Simulation summary

compound; symmetry; theory; DOS at EF [per eV per atom]
Ba2Pd4InGe3; P-4m2; r2SCAN; 0.66
ThMoB4; Cmmm, orthorhombic; r2SCAN; 0.33
BaCa3Pd; Cm, monoclinic; r2SCAN; 0.69
Sr2PdAgAl4; Amm2; r2SCAN; 0.42
ZrMnPd6; P4/mmm, tetragonal; r2SCAN; 0.61
Tl3(SeO4)2; R-3m; r²SCAN+rVV10; 0.19
Sr2FeRhO6; Fm-3m, cubic; r²SCAN+U; 0.26
MgTi2Pd8; C2/m, monoclinic; r2SCAN; 0.62